Calculated properties

PbMgBiH [P4/nmm] by SevenNet-l3i5 (machine-learned potential) => frequency of the lowest Γ-point optical mode (negative values denote imaginary frequencies) -594.6 cm^-1
CaAgBi [P63mc] by PET-OMat-S (machine-learned potential) => frequency of the lowest Γ-point optical mode (negative values denote imaginary frequencies) 52.00 cm^-1
TiNbVW [F4̄3m], pressurized to 1.5 GPa by DFT-HSE06 => frequency of the lowest Γ-point optical mode (negative values denote imaginary frequencies) 147.5 cm^-1
Cr₃N [P6₃22] by HSE12s => frequency of the lowest Γ-point optical mode (negative values denote imaginary frequencies) -317.9 cm^-1
MgAg₂Al₂ [C2/m], pressurized to 4.5 GPa by DFT-HSE06 => frequency of the lowest Γ-point optical mode (negative values denote imaginary frequencies) 66.83 cm^-1
KCl₂ [I4/mmm], using the RbCl₂ cell parameters by DFT-HSE06 => frequency of the lowest Γ-point optical mode (negative values denote imaginary frequencies) 31.19 cm^-1
La₄SnSe₃ [I4/mmm], uniaxial strain ε = +1.6% along [100] by DFT-r2SCAN => frequency of the lowest Γ-point optical mode (negative values denote imaginary frequencies) 66.61 cm^-1
AgHg₂GaSe₃S [Cm] by DFT-PBEsol => frequency of the lowest Γ-point optical mode (negative values denote imaginary frequencies) 22.87 cm^-1
HgSc2SeTe3 [P1], on the lattice of HgAl2SeTe3 by DFT-r2SCAN => frequency of the lowest Γ-point optical mode (negative values denote imaginary frequencies) 25.16 cm^-1
Si₂CGe [Fmm2], uniaxial strain ε = -0.8% along [001] by GFN1-xTB (tight binding) => frequency of the lowest Γ-point optical mode (negative values denote imaginary frequencies) 132.5 cm^-1
MgAu₂SnTe₄ [I4̄] by DFT-PBEsol => frequency of the lowest Γ-point optical mode (negative values denote imaginary frequencies) 19.59 cm^-1
Ba4SeS2Te [Pmmm] by DFT-PBEsol => frequency of the lowest Γ-point optical mode (negative values denote imaginary frequencies) 41.14 cm^-1